Task: estimate the r2SCAN meta-GGA result for SrPtGaAl2 (I4mm).
Answer: energy above the convex hull 36 meV atom⁻¹, E$_{coh}$ 4.31 eV/atom, DOS at the Fermi level 0.36 per eV per atom, bare electronic specific heat coefficient γ 4.25 mJ/(mol K²), crystal density 6.64 g/cm3 and E$_{form}$ (SOC) -0.800 eV/atom

Task: estimate the r2SCAN meta-GGA result for tetragonal MnPt$_2$Cu (P4/mmm).
Answer: energy above the convex hull 0.0 meV atom⁻¹, E$_{coh}$ 5.11 eV/atom, DOS at the Fermi level 0.36 per eV per atom, bare electronic specific heat coefficient γ 3.36 mJ/(mol K²), crystal density 14.98 g/cm3 and E$_{form}$ (SOC) -0.469 eV/atom

Q: What does r2SCAN meta-GGA give for orthorhombic CaBi$_2$PuO$_8$ (Cmmm)?
A: The energy above the convex hull is 70 meV atom⁻¹, the E$_{coh}$ is 4.69 eV/atom, the DOS at the Fermi level is 0.07 per eV per atom, the bare electronic specific heat coefficient γ is 2.0 mJ/(mol K²), the crystal density is 7.62 g/cm3 and the E$_{form}$ (SOC) is -1.932 eV/atom.

Task: estimate the r2SCAN meta-GGA result for FeNi4Al5 (P4/mmm).
Answer: energy above the convex hull 23 meV atom⁻¹, E$_{coh}$ 4.70 eV/atom, DOS at the Fermi level 0.40 per eV per atom, bare electronic specific heat coefficient γ 9.5 mJ/(mol K²) and crystal density 5.93 g/cm3

Q: What does r2SCAN+U give for tetragonal Ag$_2$CrF$_6$ (P4$_2$/mnm)?
A: The energy above the convex hull is 17 meV atom⁻¹, the DOS at the Fermi level is 0.53 per eV per atom, the bare electronic specific heat coefficient γ is 11.16 mJ/(mol K²) and the crystal density is 5.01 g/cm3.

Q: What does r2SCAN meta-GGA give for hexagonal CaCu$_4$Ga$_6$ (P$\bar{6}$m2)?
A: The energy above the convex hull is 48 meV atom⁻¹, the E$_{coh}$ is 3.37 eV/atom, the DOS at the Fermi level is 0.30 per eV per atom, the bare electronic specific heat coefficient γ is 7.7 mJ/(mol K²) and the crystal density is 6.83 g/cm3.

Task: estimate the r2SCAN meta-GGA result for monoclinic NiPt$_3$B$_2$ (C2/m).
Answer: energy above the convex hull 11 meV atom⁻¹, E$_{coh}$ 5.96 eV/atom, DOS at the Fermi level 0.28 per eV per atom, bare electronic specific heat coefficient γ 4.02 mJ/(mol K²), crystal density 15.24 g/cm3 and E$_{form}$ (SOC) -0.258 eV/atom

Task: estimate the r2SCAN meta-GGA result for trigonal CoRh$_2$ (P$\bar{3}$m1).
Answer: energy above the convex hull 67 meV atom⁻¹, E$_{coh}$ 5.15 eV/atom, DOS at the Fermi level 1.06 per eV per atom, bare electronic specific heat coefficient γ 7.53 mJ/(mol K²) and crystal density 11.3 g/cm3

Q: What does r2SCAN meta-GGA give for Sc2Se (Pnma)?
A: The energy above the convex hull is 25 meV atom⁻¹, the E$_{coh}$ is 4.73 eV/atom, the DOS at the Fermi level is 0.72 per eV per atom, the bare electronic specific heat coefficient γ is 5.10 mJ/(mol K²) and the crystal density is 4.55 g/cm3.

Q: What does r2SCAN meta-GGA give for orthorhombic Sc$_2$Pt$_2$In (Immm)?
A: The energy above the convex hull is 77 meV atom⁻¹, the E$_{coh}$ is 5.43 eV/atom, the DOS at the Fermi level is 0.46 per eV per atom, the bare electronic specific heat coefficient γ is 5.35 mJ/(mol K²), the crystal density is 10.23 g/cm3 and the E$_{form}$ (SOC) is -1.053 eV/atom.

Task: estimate the r2SCAN meta-GGA result for SrRhCu3 (Cmcm).
Answer: energy above the convex hull 138 meV atom⁻¹, E$_{coh}$ 3.80 eV/atom, DOS at the Fermi level 0.45 per eV per atom, bare electronic specific heat coefficient γ 5.25 mJ/(mol K²) and crystal density 7.43 g/cm3

Q: What does r2SCAN meta-GGA give for SrPd2GeAs (I4mm)?
A: The energy above the convex hull is 29 meV atom⁻¹, the E$_{coh}$ is 4.15 eV/atom, the DOS at the Fermi level is 0.44 per eV per atom, the bare electronic specific heat coefficient γ is 5.20 mJ/(mol K²) and the crystal density is 7.52 g/cm3.

Q: What does r2SCAN meta-GGA give for tetragonal Sr$_2$Pt$_3$InAl$_4$ (P$\bar{4}$m2)?
A: The energy above the convex hull is 93 meV atom⁻¹, the E$_{coh}$ is 4.61 eV/atom, the DOS at the Fermi level is 0.52 per eV per atom, the bare electronic specific heat coefficient γ is 12.2 mJ/(mol K²), the crystal density is 7.91 g/cm3 and the E$_{form}$ (SOC) is -0.857 eV/atom.

Task: estimate the r2SCAN meta-GGA result for rhombohedral Ta$_{12}$W (R$\bar{3}$m).
Answer: energy above the convex hull 100 meV atom⁻¹, E$_{coh}$ 7.88 eV/atom, DOS at the Fermi level 0.57 per eV per atom, bare electronic specific heat coefficient γ 17.6 mJ/(mol K²), crystal density 16.29 g/cm3 and E$_{form}$ (SOC) 0.073 eV/atom

Task: estimate the r2SCAN meta-GGA result for rhombohedral LaGdS$_2$ (R$\bar{3}$m).
Answer: energy above the convex hull 6 meV atom⁻¹, E$_{coh}$ 5.81 eV/atom, DOS at the Fermi level 0.53 per eV per atom, bare electronic specific heat coefficient γ 5.00 mJ/(mol K²) and crystal density 6.33 g/cm3

Q: What does r2SCAN meta-GGA give for rhombohedral Y$_3$Zr$_3$NbN$_8$ (R$\bar{3}$m)?
A: The energy above the convex hull is 54 meV atom⁻¹, the E$_{coh}$ is 6.73 eV/atom, the DOS at the Fermi level is 0.17 per eV per atom, the bare electronic specific heat coefficient γ is 6.0 mJ/(mol K²) and the crystal density is 6.10 g/cm3.